{"formula": "V₆WO₁₂", "sg": "R-3", "xc": "PBEsol", "density of states within about 0.4 eV of the Fermi level [states/eV per atom]": 0.596, "spin polarisation near the Fermi level [%]": 81.81}
{"formula": "Fe₃PdPt₂", "sg": "Imma", "xc": "r²SCAN", "nearest neighbours (Fe–Pt) [Å]": 2.66, "nearest neighbours (Fe–Pd) [Å]": 2.67}
{"formula": "Ba₃In₂P₄", "sg": "C2/c", "case": "at T = 600 K", "xc": "r2SCAN+rVV10", "cubic forces at classical thermal displacements percent of harmonic": 29, "four phonon percent of heat carrying phonons scattering": 17, "tunnelling percent of conductivity": 20}
{"formula": "LaZn2", "sg": "P-62m", "xc": "r²SCAN", "absorption of a small sphere in water (400 to 700 nm) [μm²/μm³]": 16, "absorption of a small sphere in water (700 to 1350 nm) [μm²/μm³]": 4.0}
{"formula": "BaCeMnN₄", "sg": "P2₁/m", "xc": "HSE06", "computed band gap [eV]": 0.74}
{"formula": "Ca₂IrPd₃Sn₄", "sg": "P-4m2", "case": "193Ir Mössbauer spectrum", "xc": "r²SCAN", "isomer shift against Ir metal (Ir) [mm/s]": -0.48}
{"formula": "ordered In₀.₄Al₀.₆P₀.₆As₀.₄", "sg": "Imm2", "xc": "r2SCAN+D3(BJ)-ATM", "volume [Å³/atom]": 23.2}
{"formula": "Ca5Ge3", "sg": "I4/mcm", "case": "(112) surface, ending in Ca over 2 Ca", "xc": "r²SCAN", "work function [eV]": 2.73}
{"formula": "ThP₂N₄", "sg": "C2", "xc": "r²SCAN", "net moment [μB/atom]": 0.00}
{"formula": "FrV₂Br₆", "sg": "C2/m", "xc": "r2SCAN+U+rVV10", "energy of formation [eV/atom]": -1.29}
{"formula": "C₁₀H₁₀N₈", "sg": "P2₁/c", "xc": "r2SCAN+rVV10", "electron mass (along b) [m_e]": 0.57, "electron mass (at 6° from the normal to the ab plane) [m_e]": 1.9, "electron mass (at 6° from a) [m_e]": 6.1}
{"formula": "As₂SeS₂", "sg": "P2₁/c", "case": "(100) facet, outermost layer S, subsurface As, from the bulk band edges", "xc": "r2SCAN+rVV10", "surface ionization energy [eV]": 5.58}